Calculated properties

Calculations on a-Co–Ta (50 at.% Co and 50 at.% Ta) with r2SCAN (remark: a learned potential made the glass) yield a phonon entropy Sph (T = 300 K) of 4.20 k_B per atom and a zero-point energy per atom of 29.6 meV atom⁻¹.